DFT-r2SCAN gives Ta3Cr3N (space group Fd-3m) an orbital-resolved DOS at E_F for Ta 5d (eV⁻¹ per Ta atom) of 0.45, an orbital-resolved DOS at E_F for Cr 3d (eV⁻¹ per Cr atom) of 0.85 and an orbital-resolved DOS at E_F for N 2p (eV⁻¹ per N atom) of 0.055. DFT-HSE06 predicts that monoclinic C5H4MgN2O5 (space group #4) has an optical permittivity ε_opt of 2.64, a refractive index of 1.62, a birefringence Δn of 0.249, a sub-bandgap reflectance of 0.057 and an α_e of 14.0 Å³ per formula unit.